DFT results

We ran r2SCAN+rVV10 shifted to the HSE06 gap on monoclinic GeTaF7 [#11] and found that its refractive index at 589 nm nearly normal to the ab plane is 1.68, its refractive index for 589 nm light polarised at an angle of 6° to the a-axis is 1.71 and its refractive index for 589 nm light polarised parallel to the b-axis is 1.73.
We ran r2SCAN+rVV10 shifted to the HSE06 gap on orthorhombic LiPb2BiO4 [#59] and found that its index of refraction along a at a wavelength of 589 nm is 2.36, its refractive index for 589 nm light polarised parallel to the b-axis is 2.34 and its index of refraction for c-polarized light (589 nm) is 2.31.
When trigonal SrZnAsH [#156] is calculated with r2SCAN shifted to the HSE06 gap, the refractive index at 589 nm (E ⊥ c) is 3.41 and the index of refraction for c-polarized light (589 nm) is 2.97.
When trigonal RbPaV2O8 [#164] is calculated with r2SCAN shifted to the HSE06 gap, the refractive index at 589 nm (E ⊥ c) is 1.89 and the index of refraction for c-polarized light (589 nm) is 1.96.
When C12H7FO3 [P-1] is calculated with r2SCAN+rVV10 shifted to the HSE06 gap, the refractive index for 589 nm light polarised at an angle of 29° to the a-axis is 1.51, the refractive index at 589 nm in a direction 41° from the b axis is 2.02 and the refractive index at 589 nm at 26° to the c axis is 2.29.
We ran r2SCAN shifted to the HSE06 gap on KGdF4 [Pnma] and found that its index of refraction along a at a wavelength of 589 nm is 1.49, its refractive index for 589 nm light polarised parallel to the b-axis is 1.50 and its index of refraction for c-polarized light (589 nm) is 1.50.
When NaPb2NpTe4 [P2/m] is calculated with r2SCAN+rVV10 shifted to the HSE06 gap, the refractive index at 589 nm at 54° to the c axis is 4.08, the refractive index for 589 nm light polarised at an angle of 35° to the a-axis is 4.43 and the refractive index for 589 nm light polarised parallel to the b-axis is 4.58.
We ran r2SCAN+rVV10 shifted to the HSE06 gap on rhombohedral K4CeY3Se8 [#166] and found that its refractive index at 589 nm (E ⊥ c) is 2.19 and its index of refraction for c-polarized light (589 nm) is 2.08.
We ran r2SCAN+rVV10 shifted to the HSE06 gap on monoclinic Cs3Sm2TbTe6 [#12] and found that its n(589 nm, E ⊥ ab) is 2.63, its index of refraction along a at a wavelength of 589 nm is 2.87 and its refractive index for 589 nm light polarised parallel to the b-axis is 2.87.
When SrTiO3 [P4mm] is calculated with r2SCAN shifted to the HSE06 gap, the refractive index at 589 nm (E ⊥ c) is 2.30 and the index of refraction for c-polarized light (589 nm) is 2.29. In experiments on SrTiO3 (Pm-3m), the refractive index is 2.2907 (at 1400 nm) and the refractive index is 2.49 (average index).
We ran r2SCAN shifted to the HSE06 gap on orthorhombic LiAg2CuCl4 [#31] and found that its index of refraction along a at a wavelength of 589 nm is 1.83, its refractive index for 589 nm light polarised parallel to the b-axis is 1.87 and its index of refraction for c-polarized light (589 nm) is 1.87.
We ran r2SCAN+rVV10 shifted to the HSE06 gap on monoclinic In(SeH)Se [#9] and found that its index of refraction for c-polarized light (589 nm) is 2.52, its refractive index for 589 nm light polarised parallel to the b-axis is 2.55 and its refractive index n at 589 nm for polarisation normal to (100) is 2.67.
We ran r2SCAN+rVV10 shifted to the HSE06 gap on monoclinic InSiSe3 [#12] and found that its refractive index at 589 nm at 18° to the c axis is 3.13, its refractive index for 589 nm light polarised parallel to the b-axis is 3.19 and its refractive index for 589 nm light polarised at an angle of 16° to the a-axis is 3.32.
We ran r2SCAN+rVV10 shifted to the HSE06 gap on tetragonal Rb4OI2 [#139] and found that its refractive index at 589 nm (E ⊥ c) is 1.75 and its index of refraction for c-polarized light (589 nm) is 1.77.
We ran r2SCAN+rVV10 shifted to the HSE06 gap on rhombohedral Na4La3CeS8 [#166] and found that its refractive index at 589 nm (E ⊥ c) is 2.16 and its index of refraction for c-polarized light (589 nm) is 2.05.
When monoclinic ordered Cd0.5Zn0.5O [#4] is calculated with r2SCAN shifted to the HSE06 gap, the n(589 nm, E ⊥ ab) is 2.30, the refractive index for 589 nm light polarised parallel to the b-axis is 2.31 and the index of refraction along a at a wavelength of 589 nm is 2.36.